Computed values

Compound  Symmetry  Method  Result
In6Al2P7As  P3m1  PET-OMAD-S (machine-learned potential)  unit cell volume 390.9 Å³; number of formula units Z 1
fcc platinum  -  LDA  unit cell volume 58.86 Å³; number of atoms in the cell 4
Hf2RuIr  Fm-3m  LDA  unit cell volume (16 atoms) 261.9 Å³; volume per atom 16.37 Å³
Pd10 Se1 Sn2 Te3  Amm2  r2SCAN+D3(BJ)  unit cell volume (32 atoms) 617.3 Å³; volume per atom 19.29 Å³